Computed values

With r2SCAN, we obtain for HfFe (Pm-3m) an absorption of a small sphere in water (400 to 700 nm) of 9.7 μm²/μm³ and an absorption of a small sphere in water (700 to 1350 nm) of 5.0 μm²/μm³.

Calculations on Sn substituting for In in tetragonal AlInP2 (P-4m2) (at the chemical potential limit most favorable to the defect) with r2SCAN with HSE06 band edges (remark: further charges may be stable) yield a formation energy with Fermi level at valence band top (charge +1) of -0.99 eV and a formation energy with Fermi level at valence band top (charge -1) of 3.49 eV.